{"compound": "orthorhombic thorium digermanide", "space_group": "Cmmm", "method": "DFT (r2SCAN)", "unit cell volume [Å³]": 282.1, "number of formula units Z": 4}
{"compound": "rhombohedral AgCuCl₂", "space_group": "R3̄m", "method": "DFT (PBE)", "unit cell volume (hexagonal axes, 12 atoms) [Å³]": 231.7}
{"compound": "monoclinic MoW₂S₆", "space_group": "Cm", "method": "GFN1-xTB (tight binding)", "unit cell volume (18 atoms) [Å³]": 307.2}
{"compound": "MgCu2-type lanthanum dialuminide", "method": "DFT (r2SCAN)", "volume of the unit cell (Z = 8) [Å³]": 536.4, "volume per atom [Å³]": 22.35}